Computed values

r2SCAN predicts that hole self-trapping in Ba$_2$LaSbO$_6$ (R$\bar{3}$, no. 148) has a self-trapping energy of 0.60 eV, a level energy relative to the VBM (E − E$_{VBM}$) of 1.93 eV and an energy cost of the lattice distortion of 1.33 eV. r²SCAN+U gives LuCo(BO$_3$)$_2$ (R$\bar{3}$, no. 148) a calculated lowest direct bandgap of 3.07 eV. r²SCAN+rVV10 shifted to the HSE06 gap gives Tl$_2$ZnGeSe$_4$ (I$\bar{4}$2m, no. 121) a refractive index for 589 nm light polarised normal to the c axis of 3.57 and a RI at 589 nm (along c) of 3.56. r2SCAN predicts that Fe$_2$C$_2$N$_3$H$_3$F$_5$ (C2/c, no. 15) has a logarithmic volume derivative of the magnetic moment of 0.04 and a bulk modulus under hydrostatic loading of 59.8 GPa.